Formula & Space group & Functional & Result \\
\hline
TiLaAsO$_2$ & #63 & r²SCAN & reflectance (450 nm) 38 %; reflectance (550 nm) 33 %; reflectance (633 nm) 34 %; reflectance (650 nm) 34 % \\
CaGeS$_2$ & #31 & HSE06 & computed band gap 1.58 eV \\
EuCe$_2$K$_3$O$_6$ & #12 & r²SCAN+U & states at the Fermi level per eV per atom of its element (Ce 5d) 0.007; states at the Fermi level per eV per atom of its element (Ce 4f) 3.28; states at the Fermi level per eV per atom of its element (Eu 5d) 0.013; states at the Fermi level per eV per atom of its element (Eu 4f) 5.18; states at the Fermi level per eV per atom of its element (O 2p) 0.051 \\
MgY$_2$Se & #166 & r²SCAN+rVV10 & reflectance (450 nm) 46 %; reflectance (550 nm) 47 %; reflectance (633 nm) 49 %; reflectance (650 nm) 47 % \\